{"compound": "AlBe2MgP3", "space_group": "P6_3mc", "method": "r2SCAN", "cell volume V (Z = 2) [Å³]": 224.6}
{"compound": "Li2MgSiTe4", "space_group": "I-42m", "method": "r2SCAN+rVV10", "volume of the conventional unit cell [Å³]": 478.2, "number of atoms in the cell": 16}
{"compound": "Al2Cu2IrRu", "space_group": "Fmm2", "method": "HSE06", "volume of the unit cell (24 atoms) [Å³]": 324.4}
{"compound": "lanarkite (O5Pb2S)", "method": "PBEsol", "volume of the unit cell (Z = 4) [Å³]": 498.1, "volume per atom [Å³]": 15.57}
{"compound": "lutetium monoselenide", "space_group": "P6_3/mmc", "method": "PBEsol", "cell volume [Å³]": 172.1, "number of atoms in the cell": 8}
{"compound": "AlBa2Ge4Ni3", "space_group": "C222", "method": "PET-OMat-S (machine-learned potential)", "volume of the conventional unit cell [Å³]": 417.6, "number of atoms in the cell": 20, "volume per atom [Å³]": 20.88}
{"compound": "In2Se4Sr", "space_group": "Fddd", "method": "HSEsol", "unit cell volume (Z = 32) [Å³]": 6413}
{"compound": "In2Ni3", "space_group": "P-3m1", "method": "PBEsol", "volume of the unit cell [Å³]": 76.22, "number of atoms in the cell": 5}
{"compound": "Hg5Mg2Te7", "space_group": "R3m", "method": "PET-OMat-S (machine-learned potential)", "volume of the unit cell (hexagonal axes) [Å³]": 1524, "number of atoms in the cell": 42}
{"compound": "monoclinic copper(II) fluoride", "method": "PBE+D3", "unit-cell volume (Z = 2) [Å³]": 71.82, "volume per atom [Å³]": 11.97}
{"compound": "Rb3S4Ta", "space_group": "P-42_1c", "method": "r2SCAN+rVV10", "volume of the unit cell [Å³]": 510.6, "number of formula units Z": 2}
{"compound": "InLa6Pb3", "space_group": "Pmm2", "method": "HISS", "remark": "doubtful: it relaxed to a cell whose proportions differ from the given one's by over 8%", "volume of the unit cell [Å³]": 345.9, "number of formula units Z": 1}